Calculated properties

## hexagonal BaZnBO3F(11-20) surface (P-6, no. 174), top layer O, then O and BaZnBF, from the bulk band edges
r2SCAN results
surface ionization energy: 6.6 eV

## cubic perovskite rubidium calcium hydride, holes in the valence band
HSE06 + SOC results
highest power factor over relaxation time (300 K): 28 ×10¹⁰ W/(m K² s)
highest power factor over relaxation time (600 K): 34 ×10¹⁰ W/(m K² s)
highest power factor over relaxation time (900 K): 33 ×10¹⁰ W/(m K² s)

## SmCo(SeO3)2Cl (P-1)
r²SCAN+U shifted to the HSE06 gap results
refractive index at long wavelengths: 1.87
electronic permittivity: 3.50
refractive index at 589 nm: 1.90
birefringence at long wavelengths: 0.051
birefringence at 589 nm: 0.055
Abbe number: 39

## tetragonal Co2TaMg (P4/mmm, no. 123)
PBEsol results
bulk modulus: 133 GPa

## InVTe3 (P21/m)
r²SCAN+rVV10 results
largest spin moment within a sphere: 2.06 μB

## cubic Cu (111)/trigonal MgI2 (0001) junction
r²SCAN+rVV10 results
remark: this method failed a lab check: work of separation
work of separation: 0.364 J/m²

## monoclinic Sn3RbCl7 (C2/m, no. 12)
r²SCAN+rVV10 results
volume: 28 Å³/atom

## orthorhombic GaInY3 (Fmm2, no. 42)
r2SCAN results
electrons per atom (filled shells, Ga 4s): 1.2
band centre from the Fermi level (filled shells, Ga 4s): -5.99 eV
electrons per atom (filled shells, Ga 4p): 2.6
band centre from the Fermi level (filled shells, Ga 4p): -1.38 eV

## CaLaAg2As2 (P-3m1), on the lattice of CaLaPd2As2
PBEsol results
density of states within about 0.2 eV of the Fermi level: 0.349 states/eV per atom
Drude plasma energy (mean over directions): 2.731 eV
Drude plasma energy (in the basal plane): 3.006 eV
Drude plasma energy (along c): 2.075 eV
resistivity times mean free path, ρλ (mean over directions): 28.30 10⁻¹⁶ Ω m²
resistivity times mean free path, ρλ (in the basal plane): 23.83 10⁻¹⁶ Ω m²

## CoF3 (C2/c)
r²SCAN+U results
largest atomic moment: 3.10 μB
magnetisation: 0.00 T
lead of parallel spins over the best other order: -129.1 meV per magnetic atom
experimental value: CoF3 (R-3c): ordered moment = 4.4 μB (for Co, 4.2 K)

## NbMo7 (Cmmm)
HISS results
volume: 16 Å³/atom

## hexagonal Sn3AlSc5 (P63/mcm, no. 193)
r2SCAN results
resistivity times mean free path along worst axis: 31.4 ×10⁻¹⁶ Ω m²

## monoclinic CrTlNaO4 (P21/m, no. 11)
r2SCAN results
energy above hull: 28 meV/atom
cohesive energy: 4.35 eV/atom
density: 4.82 g/cm³
formation energy with spin-orbit coupling: -1.748 eV/atom

## trigonal CaLi2Si4S4 (P-3m1, no. 164)
r²SCAN+rVV10 results
calculated Kane energy of the transition across the least direct gap: 1.60 eV

## AgMgAsO4 (I-4), Al on Mg's site, in equilibrium with the phases into which the crystal would decompose
r²SCAN with HSE06 band edges results
remark: further charges may be stable
formation energy with Fermi level at valence band top (charge +1): -1.43 eV
formation energy with Fermi level at valence band top (charge -1): 5.46 eV

## tetragonal ZrO2 (100) with an orthorhombic Ge2ON2 (110) overlayer
r²SCAN+rVV10 with HSE06 band edges results
valence offset (film less substrate): 0.556 eV
conduction offset (film less substrate): -0.678 eV

## NaPO3NH3 (P63), at 300 K
r2SCAN results
lattice thermal conductivity (a): 2.9 W/(m K)
lattice thermal conductivity (b): 2.9 W/(m K)
lattice thermal conductivity (c): 2.8 W/(m K)

## Ta0.68Hf0.18Y0.14O2.27 glass
r²SCAN with HSE06's shift results
remark: a learned potential made the glass
calculated Tauc gap: 4.683 eV
refractive index at 633 nm: 2.077

## rhombohedral Ca6N2Te3 (R-3c, no. 167)
r²SCAN+rVV10 results
mean on site force constant (Ca): 95 N/m
mean on site force constant (N): 127 N/m
mean on site force constant (Te): 73 N/m

## orthorhombic Cu2SiS3 (Cmc21, no. 36)
HSE06 results
volume: 18 Å³/atom

## tetragonal AgZr2Lu2 (I4/mmm, no. 139)
r2SCAN results
lowest optical phonon at the zone centre (negative if imaginary): 58.66 cm⁻¹

## rhombohedral Sn3MgCu2S8 (R-3m, no. 166)
r2SCAN results
mean phonon frequency (Cu): 107 cm-1
mean phonon frequency (Mg): 248 cm-1
mean phonon frequency (Sn): 135 cm-1
mean phonon frequency (S): 255 cm-1

## VCr (Imma)
r2SCAN results
largest spin moment within a sphere: 1.42 μB

## monoclinic Ga8Cu2Ir (C2/m, no. 12)
r2SCAN results
nearest neighbours (Ga–Ga): 2.43 Å
nearest neighbours (Ir–Ga): 2.49 Å
nearest neighbours (Cu–Ga): 2.61 Å